DFT results

P63/mmc Ta2AlC(0001) on I222 Ag2BaSnS4(010); r2SCAN+rVV10; minimum interfacial distance: 2.47 Å; interface dipole: 0.14 eV
BN (0001) (P6$_{3}$/mmc) with a TaMoN (001) (P4/nmm) overlayer; r2SCAN+rVV10; minimum interfacial distance: 3.07 Å; interface dipole: 0.545 eV
P6/mmm SrPd5(11-21) on Cmc21 Si2N2O(110); r2SCAN+rVV10; minimum interfacial distance: 2.13 Å; interface dipole: -1.18 eV
Ca$_{2}$Ta$_{2}$O$_{7}$ (100) (Fd$\bar{3}$m) with a Bi$_{2}$TeO$_{6}$ (010) (Cmce) overlayer; r2SCAN+rVV10; minimum interfacial distance: 1.99 Å; interface dipole: -0.435 eV
KMgH$_{3}$ (110) (Pm$\bar{3}$m) with a LaSe (100) (Fm$\bar{3}$m) overlayer; r2SCAN+rVV10; minimum interfacial distance: 2.30 Å; interface dipole: -0.34 eV
Fddd TiGe2(111) on I4/m Ga2Te5(101); r2SCAN+rVV10; minimum interfacial distance: 2.41 Å; interface dipole: -0.14 eV
I-42d ZnGeAs2(100) on P-4m2 Si3Ge(110) [diamond structure (100)], fit 3; r2SCAN+rVV10; minimum distance across the interface: 2.32 Å
BiOI (001) (P4/nmm) with a ScPt$_{3}$ (100) (Pm$\bar{3}$m) overlayer; r2SCAN+rVV10; minimum interfacial distance: 2.63 Å